Computed values

compound  space group  theory  isochoric specific heat at 298 K [J/(g K)]
HfAuGa  F-43m  r2SCAN meta-GGA  0.162
fluorite-type mercury difluoride  -  r2SCAN meta-GGA  0.289